DFT results

AuP10 [P-1, No. 2] by r²SCAN+rVV10 → monolayer thickness excluding van der Waals radii 7.86 Å, stacking period per layer in the parent crystal 9.70 Å, shortest interatomic distance between layers 3.12 Å
CoTaSe4 [Pmn2_1, No. 31] by r²SCAN+rVV10 → monolayer thickness excluding van der Waals radii 3.38 Å, stacking period per layer in the parent crystal 6.14 Å, shortest interatomic distance between layers 3.60 Å
KC6HO4Cl2·2H2O [P2_1/c, No. 14] by r²SCAN+rVV10 → monolayer thickness excluding van der Waals radii 9.67 Å, stacking period per layer in the parent crystal 9.73 Å, shortest interatomic distance between layers 1.65 Å